Calculated properties

Q: What does DFT (r2SCAN) give for Cs₂H₄AsPO₈ in Pm, #6?
A: The P–neighbour distance averaged over the 4 closest atoms is 1.546 Å and the As–neighbour distance averaged over the 4 closest atoms is 1.691 Å.